Within DFT (r2SCAN), CaNbO₈P₂ (C2/m, No. 12) is found to have an energy above hull of 48 meV/atom, a cohesive energy of 5.93 eV/atom and a density of 3.47 g/cm³.
Within r2SCAN+rVV10, AgCsCu₂Se₂ (C2/m, No. 12) is found to have an energy above hull of 74 meV/atom, a cohesive energy of 3.42 eV/atom and a density of 4.91 g/cm³.
Within r2SCAN+U, CrSi4O10 (P-1) is found to have an energy above hull of 95 meV/atom and a density of 2.34 g/cm³.
Within DFT (r2SCAN), LiBaClF2 (Cmcm) is found to have an energy above hull of 62 meV/atom, a cohesive energy of 4.72 eV/atom and a density of 4.02 g/cm³.
Na₂Cu₂Si₄O₁₁·2H₂O (P-1, No. 2) was studied in DFT (r2SCAN), where its energy above hull equals 18 meV/atom, its cohesive energy equals 5.06 eV/atom and its density equals 3.05 g/cm³.
Within r2SCAN+rVV10, Cl₆HgIrTl (P312, No. 149) is found to have an energy above hull of 34 meV/atom, a cohesive energy of 2.94 eV/atom, a density of 5.32 g/cm³ and a formation energy with spin-orbit coupling of -0.857 eV/atom.
scacchite (MnCl2) (R-3m) was studied in r2SCAN+U+rVV10, where its energy above hull equals 0.0 meV/atom and its density equals 3.05 g/cm³. Experimentally, MnCl2 (R-3m) has a density of 3 g/cm³ (298 K, X-ray lattice constants).
Within r2SCAN+U, KCaCrF6 (P-31c) is found to have an energy above hull of 37 meV/atom and a density of 2.73 g/cm³.
RbCu2(SO4)2(OH)·H2O (Cm) was studied in r2SCAN+U, where its energy above hull equals 0.0 meV/atom and its density equals 3.66 g/cm³.
C₂F₂O₆Pb₂Ra (R-3m, No. 166) was studied in r2SCAN+rVV10, where its energy above hull equals 0.0 meV/atom, its cohesive energy equals 5.41 eV/atom, its density equals 7.29 g/cm³ and its formation energy with spin-orbit coupling equals -2.117 eV/atom.
BaCoNb₂O₈ (P-1, No. 2) was studied in r2SCAN+U, where its energy above hull equals 147 meV/atom and its density equals 4.82 g/cm³.
K4HgBi2 (R-3m) was studied in r2SCAN+rVV10, where its energy above hull equals 14 meV/atom, its cohesive energy equals 1.83 eV/atom, its density equals 4.05 g/cm³ and its formation energy with spin-orbit coupling equals -0.483 eV/atom.
Within DFT (r2SCAN), Ba(O2)3 (C2/c) is found to have an energy above hull of 99 meV/atom, a cohesive energy of 3.54 eV/atom and a density of 3.10 g/cm³.
Within r2SCAN+rVV10, C₁₄H₄N₂O₈Pb₂ (C2/c, No. 15) is found to have an energy above hull of 177 meV/atom, a cohesive energy of 5.76 eV/atom, a density of 3.51 g/cm³ and a formation energy with spin-orbit coupling of -0.541 eV/atom.
Within DFT (r2SCAN), Na4SrHg3F12 (Im-3) is found to have an energy above hull of 48 meV/atom, a cohesive energy of 3.40 eV/atom, a density of 5.94 g/cm³ and a formation energy with spin-orbit coupling of -2.488 eV/atom.
AgK₂Se₄Ta (Fddd, No. 70) was studied in r2SCAN+rVV10, where its energy above hull equals 0.0 meV/atom, its cohesive energy equals 4.07 eV/atom, its density equals 4.76 g/cm³ and its formation energy with spin-orbit coupling equals -1.052 eV/atom.
C₁₀H₁₆CdN₆NiO₂ (C2/c, No. 15) was studied in r2SCAN+rVV10, where its energy above hull equals 220 meV/atom, its cohesive energy equals 4.46 eV/atom and its density equals 1.90 g/cm³.
Within DFT (r2SCAN), O₉Ru₂Sr₃Zn (P2₁/c, No. 14) is found to have an energy above hull of 0.0 meV/atom, a cohesive energy of 5.14 eV/atom and a density of 6.11 g/cm³.
Within DFT (r2SCAN), CaAl4O7 (C2/c) is found to have an energy above hull of 3 meV/atom, a cohesive energy of 6.34 eV/atom and a density of 2.90 g/cm³. In experiments on it, the density is 2.91 g/cm³ (printed as relative density).
Ag₄O₅Te (C2/c, No. 15) was studied in DFT (r2SCAN), where its energy above hull equals 10 meV/atom, its cohesive energy equals 3.34 eV/atom, its density equals 7.75 g/cm³ and its formation energy with spin-orbit coupling equals -0.531 eV/atom.
AuBaLaTe₃ (Pnma, No. 62) was studied in r2SCAN+rVV10, where its energy above hull equals 0.0 meV/atom, its cohesive energy equals 4.49 eV/atom, its density equals 7.05 g/cm³ and its formation energy with spin-orbit coupling equals -1.519 eV/atom.
Within DFT (r2SCAN), AcCuTh2N4 (Cmcm) is found to have an energy above hull of 0.0 meV/atom, a cohesive energy of 6.22 eV/atom, a density of 10.17 g/cm³ and a formation energy with spin-orbit coupling of -1.414 eV/atom.
Tl2SnVBr6 (P21/c) was studied in r2SCAN+U+rVV10, where its energy above hull equals 41 meV/atom, its density equals 5.69 g/cm³ and its formation energy with spin-orbit coupling equals -0.927 eV/atom.
O₃VZn (P-1, No. 2) was studied in DFT (r2SCAN), where its energy above hull equals 21 meV/atom, its cohesive energy equals 5.15 eV/atom and its density equals 5.16 g/cm³.